Task: estimate the r²SCAN result for ZnCu2Al3 in P4/mmm.
Answer: conventional cell volume 83.63 Å³ and number of atoms in the cell 6

Q: What does r2SCAN+rVV10 give for LiSrBrCl2 in P21/m?
A: The conventional cell volume is 276.1 Å³, the number of formula units Z is 2 and the volume per atom is 27.61 Å³.

Q: What does r2SCAN+rVV10 give for In4GaN5 in Pna2_1?
A: The conventional cell volume is 582.0 Å³, the number of formula units Z is 4 and the volume per atom is 14.55 Å³.

Q: What does r²SCAN give for SrPtAs in P-6m2?
A: The conventional cell volume (Z = 1) is 70.92 Å³ and the volume per atom is 23.64 Å³.

Task: estimate the MACE-MPA-0 (machine-learned potential) result for ScAlO3 in C2/m.
Answer: conventional cell volume 231.2 Å³ and number of atoms in the cell 20

Q: What does PET-OMAD-S (machine-learned potential) give for Ba4Ga in I4/m?
A: The conventional cell volume is 466.4 Å³, the number of formula units Z is 2 and the volume per atom is 46.64 Å³.

Q: What does r2SCAN+U give for FeNbO4 in Pnc2?
A: The conventional cell volume (Z = 2) is 131.4 Å³.

Q: What does PET-MAD-S 1.6 (machine-learned potential) give for Ca2SSe in R-3m?
A: The conventional cell volume (hexagonal axes, 12 atoms) is 296.2 Å³.

Task: estimate the GGA-PBEsol result for Mo6SnGa in P4/mmm.
Answer: conventional cell volume (8 atoms) 125.2 Å³

Task: estimate the r²SCAN result for Ca2Au3Ge in Pmm2.
Answer: conventional cell volume (6 atoms) 132.3 Å³ and volume per atom 22.05 Å³

Task: estimate the LDA result for BaSrMgH6 in P3m1.
Answer: conventional cell volume (Z = 1) 110.5 Å³

Q: What does r²SCAN give for Lu2HfRe5Al in C2/m?
A: The conventional cell volume (36 atoms) is 632.9 Å³ and the volume per atom is 17.58 Å³.

Q: What does PET-OMAD-S (machine-learned potential) give for GeAl in Cmmm?
A: The conventional cell volume is 69.91 Å³, the number of atoms in the cell is 4 and the volume per atom is 17.48 Å³.

Q: What does HSE06 give for rutile SnO2 in P4_2/mnm?
A: The conventional cell volume is 72.12 Å³ and the number of formula units Z is 2.

Q: What does PET-OMat-S (machine-learned potential) give for Cu2HPS4 in P1?
A: The conventional cell volume is 137.0 Å³ and the number of atoms in the cell is 8.

Q: What does r2SCAN+rVV10 give for BaInGeH in P3m1?
A: The conventional cell volume is 93.92 Å³ and the number of atoms in the cell is 4.

Q: What does r²SCAN give for PbTi2O5 in Pmmn?
A: The conventional cell volume (Z = 2) is 220.0 Å³.

Task: estimate the r²SCAN result for Bi3AuO7 in C222_1.
Answer: conventional cell volume (Z = 4) 638.9 Å³

Task: estimate the LDA result for Al2S3 in R-3c.
Answer: conventional cell volume (hexagonal axes) 501.1 Å³ and number of atoms in the cell 30

Q: What does r²SCAN give for Y2IrNi in Fm-3m?
A: The conventional cell volume (16 atoms) is 313.7 Å³.

Task: estimate the r2SCAN+D3(BJ) result for Zr2S3Se in C2/m.
Answer: conventional cell volume 577.0 Å³ and number of atoms in the cell 24

Q: What does r2SCAN+D3(BJ)-ATM give for Ca2Pt3Au3Al4 in Cmmm?
A: The conventional cell volume is 438.4 Å³, the number of formula units Z is 2 and the volume per atom is 18.27 Å³.

Task: estimate the r²SCAN result for CaC2 in C2/m.
Answer: conventional cell volume (36 atoms) 582.5 Å³

Task: estimate the r2SCANh result for 211 MAX phase V2AlC.
Answer: conventional cell volume 93.60 Å³ and number of atoms in the cell 8

Task: estimate the r2SCAN+rVV10 result for K2MnCl6 in Fm-3m.
Answer: conventional cell volume (36 atoms) 873.4 Å³

Task: estimate the GGA-PBEsol result for KYCu2O4 in Amm2.
Answer: conventional cell volume 210.8 Å³ and number of formula units Z 2

Q: What does r²SCAN give for Bi2WO6 in C2/m?
A: The conventional cell volume (36 atoms) is 500.3 Å³ and the volume per atom is 13.90 Å³.

Q: What does GGA-PBE give for Ba2ZrPbO6 in P4/mmm?
A: The conventional cell volume (10 atoms) is 156.7 Å³.

Task: estimate the HSE06 result for Mn3Fe5 in R32.
Answer: conventional cell volume (hexagonal axes, Z = 3) 349.5 Å³ and volume per atom 14.56 Å³

Q: What does r²SCAN give for NaAuSb in Cmcm?
A: The conventional cell volume (24 atoms) is 612.5 Å³.

Q: What does r2SCAN+rVV10 give for Ag2BeSiTe4 in I-4?
A: The conventional cell volume (Z = 2) is 441.8 Å³.

Q: What does r2SCAN+rVV10 give for CdP2 in R3m?
A: The conventional cell volume (hexagonal axes) is 194.2 Å³ and the number of formula units Z is 3.